{"compound": "VHfBa2S6", "space_group": "P-3m1, #164", "method": "DFT (PBEsol)", "magnetic moment [μB/formula unit]": 0.41}
{"compound": "In2TeS2", "space_group": "I41md", "method": "r2SCAN+rVV10", "magnetic moment [μB per formula unit]": 0.00}
{"compound": "Al4AgCo3", "space_group": "Im-3m, #229", "method": "DFT (PBEsol)", "remark": "another spin order may be lower", "magnetic moment per formula unit [μB]": 1.14}
{"compound": "rock-salt lanthanum monoxide", "method": "DFT (r2SCAN)", "magnetic moment per formula unit [μB]": 0.00}
{"compound": "NiNa2Se2O6", "space_group": "R-3m, #166", "method": "PBE+U", "magnetic moment [μB per formula unit]": 0.00}
{"compound": "orthorhombic MoCaO3", "method": "r2SCAN+U", "total magnetic moment [μB/formula unit]": 0.00}
{"compound": "lithium niobite (LiNbO2)", "method": "hybrid DFT (HSE06)", "magnetic moment [μB/formula unit]": 0.00}
{"compound": "Gd2NCl2F", "space_group": "P-4m2, #115", "method": "DFT (PBE)", "magnetic moment per formula unit [μB]": 0.00}